Sr2La2O5 in Cmcm was studied in PBEsol, where its total magnetic moment equals 0.00 μB/formula unit.
Within r2SCAN, CoW6P2 in P-4m2, tetragonal is found to have a total magnetic moment of 0.00 μB/formula unit.
Within r2SCAN, MnK4OF4 in P2_1/m, monoclinic is found to have a total magnetic moment of 0.00 μB/formula unit.
Within r²SCAN+rVV10, Cd2AuCsP2 in C2/m, monoclinic is found to have a total magnetic moment of 0.00 μB/formula unit.
PtNi3Mg2 in Cmcm, orthorhombic was studied in r2SCAN (remark: the magnetic order is undecided), where its total magnetic moment equals 1.61 μB/formula unit.
Within PBE, MgCu2-type SrAl2 in Fd-3m is found to have a total magnetic moment of 0.00 μB/formula unit.
AuAgK2 in Cmcm, orthorhombic was studied in r2SCAN, where its total magnetic moment equals 0.00 μB/formula unit.
Within optB88-vdW, O'3-NiNaO2 in C2/m, monoclinic is found to have a total magnetic moment of 1.0 μB/formula unit.
HgAg2I4 in I-4, tetragonal was studied in r2SCAN, where its total magnetic moment equals 0.00 μB/formula unit.
TiKSi2O6 in C2/c, monoclinic was studied in r²SCAN+U, where its total magnetic moment equals 0.00 μB/formula unit.
Within r2SCAN, Ta2YLa2LiO8F4 in P2/c, monoclinic is found to have a total magnetic moment of 0.00 μB/formula unit.
BeLiSb in P6_3mc, hexagonal was studied in r²SCAN+rVV10, where its total magnetic moment equals 0.00 μB/formula unit.
Ag2PbGeS4 in Ama2 was studied in r2SCAN, where its total magnetic moment equals 0.00 μB/formula unit.
Within r²SCAN+rVV10, Ga2Y2I in P6_3/mmc, hexagonal is found to have a total magnetic moment of 0.00 μB/formula unit.
Within PBEsol, InAu5Mn in P4/mmm, tetragonal (remark: another spin order may be lower) is found to have a total magnetic moment of 4.38 μB/formula unit.
Within r2SCAN, ZnMnCaP2 in P3m1, trigonal is found to have a total magnetic moment of 0.00 μB/formula unit.
NaFeF4 in C2 was studied in r²SCAN+rVV10, where its total magnetic moment equals 1.67 μB/formula unit.
SnGaInCdP4 in P222, orthorhombic was studied in r²SCAN+rVV10, where its total magnetic moment equals 0.00 μB/formula unit.
W6RhSn in Pm-3 was studied in PBE, where its total magnetic moment equals 0.00 μB/formula unit.
Within PBEsol, MnFeIr4Ga8 in C2/m (remark: another spin order may be lower) is found to have a total magnetic moment of 5.22 μB/formula unit.
Within PBE, Ni3GeTe2 in P6_3/mmc, hexagonal is found to have a total magnetic moment of 0.00 μB/formula unit.
Within r²SCAN+rVV10, Sr4Ba2Sb3O2 in I4/mmm, tetragonal is found to have a total magnetic moment of 0.00 μB/formula unit.
RhI2Cl in C2/m, monoclinic was studied in r²SCAN+rVV10, where its total magnetic moment equals 0.00 μB/formula unit.
BaGa(BO3)F2 in P63/m was studied in r2SCAN, where its total magnetic moment equals 0.00 μB/formula unit.
H2NiO2 in P-3m1, trigonal was studied in LDA+U (remark: other calculations of this phase find no net moment), where its total magnetic moment equals 2.0 μB/formula unit.
SnNiCl6 in P-31c, trigonal was studied in r²SCAN+rVV10, where its total magnetic moment equals 0.00 μB/formula unit.
B20 MnSi was studied in LDA, where its total magnetic moment equals 0.69 μB/formula unit.
HfAg2Cl6 in R-3, rhombohedral was studied in HSE06+D3, where its total magnetic moment equals 0.00 μB/formula unit.
OsHfP in P-62m, hexagonal was studied in r2SCAN, where its total magnetic moment equals 0.00 μB/formula unit.
Within HSEsol, Sc2S3 in Cmc21 is found to have a total magnetic moment of 0.00 μB/formula unit.
Within HSE06, GdCoPbSi2 in Aem2 (remark: another spin order may be lower) is found to have a total magnetic moment of 6.97 μB/formula unit.
Al16As15PS48 in Cm, monoclinic was studied in optB86b-vdW, where its total magnetic moment equals 0.00 μB/formula unit.